| Compound | Space group | Method | Compression modulus [GPa] |
|---|---|---|---|
| YSc$_{4}$O | Cmcm, no. 63 | r²SCAN | 67 |
| IrSF | P3m1 | PET-MAD-S 1.6+D3(BJ) (machine-learned potential) | 52 |
| Zn$_{3}$Te$_{2}$Se | Cc, no. 9 | r2SCAN+rVV10 | 57 |
| Sr$_{23}$Hf$_{4}$RuO$_{32}$ | Cmmm, no. 65 | r²SCAN | 95 |
| NbV$_{5}$ | Cmmm, no. 65 | PET-OMat-S (machine-learned potential) | 162 |
| Cr$_{2}$In$_{4}$SeS$_{7}$ | Cm, no. 8 | PET-OMat-S (machine-learned potential) | 54 |
| BaBiO$_{2}$I | Cmcm, no. 63 | r²SCAN | 37 |
| La$_{2}$Sc$_{2}$Ga$_{2}$O | I4/mmm, no. 139 | r²SCAN | 64 |